| compound | space group | functional | C_abs/V of a small sphere in water (400–700 nm) [μm²/μm³] | C_abs/V of a small sphere in water (700–1350 nm) [μm²/μm³] |
|---|---|---|---|---|
| SrMgPd5P2 | P4/mmm | r²SCAN | 20 | 4.6 |
| Ti-Pd-In compound TiPd5In4 | P4/mmm | r²SCAN | 22 | 5.3 |
| Mg-Zr-Pt compound Mg2ZrPt | Cmcm | r²SCAN | 20 | 5.9 |
| Pt-Au compound PtAu5 | Cmmm | r²SCAN | 24 | 4.4 |